Compound  Symmetry  Method  Result
MnFe2Cd  P4/mmm  PET-OMat-S (machine-learned potential)  conventional cell volume 56.86 Å³; number of formula units Z 1; volume per atom 14.22 Å³
monoclinic C$_{3}$H$_{3}$BrN$_{2}$S$_{3}$  No. 11  r2SCAN+D3(BJ)  cell volume 390.8 Å³; number of formula units Z 2